Calculated properties

- In2TeCl6 [Fm-3m]: r2SCAN+rVV10 unit cell volume 1000 Å³, number of formula units Z 4
- CdMgZn2Se2Te2 [Cmm2]: SevenNet-0+D3(BJ) (machine-learned potential) unit cell volume 443.5 Å³, number of formula units Z 2, volume per atom 27.72 Å³
- WNbS2Se2 [P3m1]: rev-vdW-DF2 unit cell volume (6 atoms) 119.2 Å³
- NaCl-type SrSe: optB86b-vdW unit cell volume (8 atoms) 242.8 Å³, volume per atom 30.35 Å³
- SrCu4CTe [R3m]: PET-MAD-S 1.6 (machine-learned potential) unit cell volume (hexagonal axes, Z = 3) 347.5 Å³
- MgMoAs2 [P63/mmc]: r2SCAN meta-GGA unit cell volume 144.2 Å³, number of formula units Z 2, volume per atom 18.03 Å³
- Sc6MnNi [Imm2]: r2SCAN meta-GGA unit cell volume 2992 Å³, number of atoms in the cell 144, volume per atom 20.78 Å³
- Mg2Cu [Fddd]: r2SCAN meta-GGA unit cell volume (48 atoms) 847.2 Å³, volume per atom 17.65 Å³
- MgCo [P4/mmm]: r2SCAN meta-GGA unit cell volume 93.24 Å³, number of atoms in the cell 6, volume per atom 15.54 Å³
- MgLu2GeO6 [R-3]: PET-OMat-S (machine-learned potential) unit cell volume (hexagonal axes, Z = 3) 338.7 Å³
- Au3Sb [Pmmn]: PET-OMat-S (machine-learned potential) unit cell volume 162.1 Å³, number of formula units Z 2
- KBC5 [P-6m2]: HSE06 hybrid DFT unit cell volume (Z = 3) 267.3 Å³
- Lu2USc2Pt5 [Cmcm]: r2SCAN meta-GGA unit cell volume (Z = 4) 809.2 Å³
- MnBr2 [C2/m]: r2SCAN+U unit cell volume 493.6 Å³, number of atoms in the cell 18
- CaV2O6 [C2/m]: DFT (PBEsol) (remark: doubtful: two programs disagree under PBEsol) unit cell volume (Z = 2) 268.4 Å³
- BaSrGa4 [F-43m]: MACE-MPA-0 (machine-learned potential) unit cell volume 588.1 Å³, number of formula units Z 4
- CuNbSe2 [P21/m]: r2SCAN meta-GGA unit cell volume 151.4 Å³, number of atoms in the cell 8
- Ti7GaN2 [Fm-3m]: r2SCAN meta-GGA unit cell volume 562.8 Å³, number of formula units Z 4, volume per atom 14.07 Å³
- CdMoTeO6 [P-421m]: HSEsol unit cell volume 247.0 Å³, number of atoms in the cell 18
- CsCl-type CsBr [Pm-3m]: SCAN unit cell volume (2 atoms) 79.56 Å³
- Pd3AgHg3 [C2/m]: r2SCAN meta-GGA unit cell volume 496.0 Å³, number of atoms in the cell 28
- RbKFe4O8 [R3]: r2SCAN meta-GGA unit cell volume (hexagonal axes) 630.8 Å³, number of formula units Z 3, volume per atom 15.02 Å³
- ScTiNi2 [P4/mmm]: r2SCAN meta-GGA unit cell volume (4 atoms) 58.28 Å³
- Cu2HgSnS2Te2 [Fmm2]: HISS unit cell volume 816.7 Å³, number of formula units Z 4
- In2B3P4As [R3m]: DFT-LDA unit cell volume (hexagonal axes, 30 atoms) 469.1 Å³, volume per atom 15.64 Å³
- HfZrO4 [P-421m]: DFT (PBEsol) unit cell volume 150.4 Å³, number of atoms in the cell 12, volume per atom 12.53 Å³
- Sc2Al3Si2 [C2/m]: DFT (PBEsol) unit cell volume 233.6 Å³, number of atoms in the cell 14
- Ga2GeSiO7 [Cm]: SevenNet-l3i5 (machine-learned potential) unit cell volume (22 atoms) 251.5 Å³
- CsAu2Cl3 [Cmcm]: r2SCAN meta-GGA unit cell volume 730.5 Å³, number of formula units Z 4
- Sc2AsO [R-3m]: DFT (PBEsol) unit cell volume (hexagonal axes, 12 atoms) 179.6 Å³
- InSb2S4Cl [C2/m]: r2SCAN+rVV10 unit cell volume 493.4 Å³, number of atoms in the cell 16, volume per atom 30.84 Å³
- TaNb5As2P4 [P1]: PET-MAD-S 1.6 (machine-learned potential) unit cell volume (12 atoms) 197.6 Å³